Computed values

When V2NbSb (space group Ama2) is calculated with DFT (PBEsol), the wavenumber of the lowest-lying optical phonon at the Brillouin zone centre (negative if imaginary) is 110.6 cm-1.

When AlF6Rh (space group R-3, rhombohedral) (+3% strain along [1-100], no Poisson relaxation) is calculated with r2SCAN meta-GGA, the wavenumber of the lowest-lying optical phonon at the Brillouin zone centre (negative if imaginary) is 155.2 cm-1, the average ε_∞ is 2.657 and the directionally averaged long-wavelength refractive index is 1.630.